Simulation summary

According to r2SCAN+rVV10, monoclinic C₆H₁₂O₄·H₂O (C2) has a m*_DOS (electrons) of 4.9 m_0, an effective density of states at the conduction band edge at room temperature of 2.7e+20 cm⁻³, an energy difference between the first and second conduction bands of 0.62 eV, an effective hole mass of 3.0 m_0, a hole DOS mass mdh of 4.5 m_0 and an effective density of states at the valence band edge at room temperature of 2.4e+20 cm⁻³.